DFT results

According to HISS+SOC, K₂NaInI₄ [P2/m, No. 10] (uniaxial [010] strain of +1.5%, laterally clamped) has a theoretical smallest direct gap of 3.670 eV.
According to r²SCAN+rVV10, Ba₂SrCaTe₄ [P2/m, No. 10] has an electron effective mass along [10−1] of 0.36 m_0, an electron m* at 2° relative to [101] of 0.42 m_0 and an electron effective mass along b of 0.43 m_0.
According to r²SCAN+rVV10, C₁₅H₁₂Br₂N₂ [P-1, No. 2] has a distance to the convex hull of 298 meV/atom, a crystal binding energy relative to isolated atoms of 5.01 eV/atom and a crystal density of 1.91 g cm⁻³.
At the r²SCAN+U level, BaLaMnO4 [Pnma] shows a bulk modulus B0 of 126 GPa.
At the r2SCAN level, Zr5Pb3Si [P63/mcm] shows a color coordinate L* of 76, an a* value of 0.00, a CIE 1976 b* coordinate of 5 and a chroma C* of 5.
At the r²SCAN+rVV10 with HSE06 band edges level, Fm-3m MgSe(100) on P63/m Si3N4(10-10) shows a VBO (MgSe − Si₃N₄) of 0.785 eV and a CBO (MgSe − Si₃N₄) of -2.47 eV.
At the BEEF-vdW level, Y₄Sc₃InN₈ [P2/m, No. 10] shows a theoretical largest eigenvalue gap in the neighborhood of the Fermi level of 0.513 eV and a theoretical E_LUMO − E_HOMO of 0.513 eV.
At the HSE06 with spin–orbit coupling level, electron carriers in Bi₃O₂S₃ [I4/mmm, No. 139] shows a Seebeck coefficient at 900 K and a carrier concentration of 1e+18 cm⁻³ of -169 μV/K, a Seebeck coefficient at 900 K and a carrier concentration of 1e+19 cm⁻³ of -198 μV/K and a Seebeck coefficient at 900 K and a carrier concentration of 1e+20 cm⁻³ of -145 μV/K.